Task: estimate the PBEsol result for tetragonal Rh2KGe2 [I4/mmm].
Answer: total spin moment per formula unit 0.00 μB

Task: estimate the r2SCAN+rVV10 result for orthorhombic Cr5As3 [Pnma] (remark: the magnetic order is undecided).
Answer: magnetic moment 3.7 μB per formula unit

Task: estimate the PBEsol result for hexagonal Al5HfMg2B4 [P-6m2].
Answer: magnetic moment 0.00 μB per formula unit

Q: What does r2SCAN+rVV10 give for orthorhombic PbCa2O4 [Pbam]?
A: The net magnetic moment is 0.00 μB/formula unit.

Q: What does HSE06 give for orthorhombic PtIrNiCr [Pmmm] (remark: another spin order may be lower)?
A: The total spin moment is 4.35 μB per formula unit.

Q: What does PBE give for trigonal HfZnN2 [P3m1]?
A: The magnetic moment is 0.00 μB per formula unit.

Task: estimate the r2SCAN+rVV10 result for CuWNO6 [P-1].
Answer: net moment per formula unit 0.00 μB

Q: What does LDA give for hexagonal GaNi6Mn [P-6m2] (remark: another spin order may be lower)?
A: The total spin moment is 4.10 μB per formula unit.

Task: estimate the r2SCAN+rVV10 result for hexagonal OsNd6Te2 [P-62m] (remark: 4f moments left out).
Answer: net magnetic moment 0.00 μB/formula unit

Task: estimate the HSE06 result for rhombohedral Al3Mg3N5 [R3m].
Answer: magnetic moment per formula unit 0.00 μB

Q: What does HSE06 give for hexagonal BaLiP [P-6m2]?
A: The total magnetic moment per formula unit is 0.00 Bohr magnetons.

Q: What does r2SCAN give for tetragonal Cd2Mg3 [P4/mbm]?
A: The net moment per formula unit is 0.00 μB.

Q: What does r2SCAN+rVV10 give for orthorhombic Ga2Zn2Ca3 [Immm]?
A: The net magnetic moment is 0.00 μB per formula unit.

Task: estimate the r2SCAN result for cubic InCo2Mn [Fm-3m] (remark: doubtful: the cells may be in different spin or electronic states, so their differences needn't come from the stated change; other calculations of this phase find no net moment).
Answer: magnetic moment 5.78 μB/formula unit

Q: What does r2SCAN+rVV10 give for K8FeSb7S16 [C2] (remark: the magnetic order is undecided)?
A: The total spin moment is 5.00 μB per formula unit.

Task: estimate the r2SCAN+rVV10 result for Pb5Te4Se [I4/mmm].
Answer: total magnetic moment per formula unit 0.00 Bohr magnetons

Q: What does PBEsol give for tetragonal Fe4WV5 [P4/mmm] (remark: doubtful; another spin order may be lower)?
A: The magnetic moment per formula unit is 2.44 μB.

Q: What does r2SCAN give for orthorhombic FeMnB2 [Amm2]?
A: The total spin moment per formula unit is 4.42 μB.

Task: estimate the r2SCAN+rVV10 result for orthorhombic CoBi2O2F4 [Cmce].
Answer: total spin moment 0.00 μB/formula unit

Task: estimate the r2SCAN result for orthorhombic ZnV3C [Cmcm].
Answer: net magnetic moment 0.00 μB per formula unit

Q: What does r2SCAN give for trigonal Ni2CeLiP2 [P-3m1]?
A: The total spin moment is 0.00 μB per formula unit.

Task: estimate the r2SCAN+rVV10 result for triclinic TiAl2Te5 [P-1].
Answer: magnetic moment 0.00 μB per formula unit

Task: estimate the PBEsol result for orthorhombic Al3CuCoRu [Amm2].
Answer: net magnetic moment 0.39 μB/formula unit

Q: What does PBEsol give for tetragonal Cu4NaO5 [I4/m]?
A: The magnetic moment is 0.00 μB/formula unit.

Task: estimate the r2SCAN result for SrCaVO4 [I4mm] (remark: other calculations of this phase find no net moment).
Answer: magnetic moment 1.00 μB/formula unit

Q: What does r2SCAN+U give for SrNiO3 [Pm-3m]?
A: The magnetic moment is 0.00 μB per formula unit.

Q: What does r2SCAN give for BaTiV2O8 [P-3m1]?
A: The net moment is 0.00 μB/formula unit.

Task: estimate the r2SCAN result for tetragonal In2MnBaO5 [I4/mcm].
Answer: net moment 0.00 μB/formula unit

Task: estimate the r2SCAN+U+rVV10 result for alpha-MnC2O4·2H2O.
Answer: total spin moment per formula unit 0.00 μB

Task: estimate the PBE result for rhombohedral CrMnAgF6 [R3].
Answer: magnetic moment per formula unit 8.00 μB

Task: estimate the r2SCAN+U result for MgMo2O2(PO4)2 [P1].
Answer: magnetic moment per formula unit 0.00 μB

Task: estimate the PBEsol result for FeCoPdNi [P4mm] (remark: another spin order may be lower).
Answer: net magnetic moment 5.48 μB per formula unit